Sc2SiGeSe6 (R3) | HSE06+D3(BJ) | calculated smallest direct gap 2.014 eV